Fm-3m SrF2(111) on P63/mmc InSe(0001)
functional: r2SCAN+rVV10
ideal work of separation (W_sep): 0.302 J m⁻²
minimum interfacial distance: 3.46 angstrom
interface dipole potential: 0.00682 eV

SrWON2 (P1, #1), La(Sr), Wyckoff 1a, (x, y, z) = (0.74, 0.77, 0.75), μi fixed by the compound's decomposition products
functional: r2SCAN with HSE06 band edges
defect formation energy with EF halfway between the VBM and CBM: -0.64 eV